* titanium(IV) oxysulfate [Pnma], missing O atom, Wyckoff position 4a (0, 0, 0): DD-RSH-CAM (remark: further charges may be stable; The perfect crystal gains by a distortion that a defect or a carrier set off in another calculation, so it is probably unstable at 0 K, and these numbers are for the undistorted form) E(2+/+) - E_VBM 3.16 eV, E_CBM - E(2+/+) 2.53 eV
* beta-gallia, Ga self-interstitial complexed with Ga-site Be: r²SCAN (remark: Be_Ga–Ga_i(+2) has rearranged away from the named sites; the host may rearrange around Be_Ga–Ga_i(0); at or just beyond a band edge in HSE06) E(2+/0) - E_VBM 3.44 eV
* amorphous HfSiO4, Hf-site S, site average: HSE (remark: this method failed its lab check; a learned potential made the glass) E(2+/+) - E_VBM 3.33 eV, E_CBM - E(2+/+) 2.61 eV, E(+/0) - E_VBM 1.09 eV, E_CBM - E(+/0) 4.85 eV, E(0/-) - E_VBM 4.13 eV, E_CBM - E(0/-) 1.81 eV
* PtSeSn [Pca21], Se-site I: DD-RSH-CAM (remark: further charges may be stable) E(+/0) - E_VBM 0.46 eV, E_CBM - E(+/0) 0.00 eV
* Ba2BiSbO6 [R-3], La on Ba's site: r2SCAN with HSE06 band edges E(+/-) - E_VBM 2.66 eV
* Cu2CdGeSe2S2 [C2], interstitial H: r2SCAN with HSE06 band edges E(+/-) - E_VBM 1.08 eV, E_CBM - E(+/-) 0.13 eV
* PZT 75/25 [P1], O-site N, Wyckoff position 1a (0.03, 0.38, 0.02): r2SCAN with HSE06 band edges (remark: further charges may be stable) E(3+/-) - E_VBM 1.21 eV, E_CBM - E(3+/-) 2.76 eV
* BaTa2O6 [P-31m], Ba vacancy: r2SCAN with HSE06 band edges E(-/2-) - E_VBM 1.29 eV, E_CBM - E(-/2-) 4.64 eV
* Hf2N2Se [P63/mmc], N antisite on the Se site: r2SCAN with HSE06 band edges E(0/-) - E_VBM 0.01 eV, E_CBM - E(0/-) 1.46 eV
* 2H-tungsten(IV) selenide, Se-site P complexed with W-site Nb: HSE E(0/-) - E_VBM 0.18 eV, E_CBM - E(0/-) 1.27 eV, E(-/2-) - E_VBM 0.64 eV, E_CBM - E(-/2-) 0.81 eV
* Al2As4Ca3 [C2/c], Al self-interstitial: HSE E(0/-) - E_VBM 1.30 eV, E_CBM - E(0/-) 0.43 eV
* anti-CdCl2-type cesium monoxide [R-3m], O-site F: HSE E(+/0) - E_VBM 2.21 eV, E_CBM - E(+/0) 0.05 eV